When SnAgMn₂Se₄ in I4̄2m is calculated with LDA, the total spin moment per formula unit is 0.00 μB.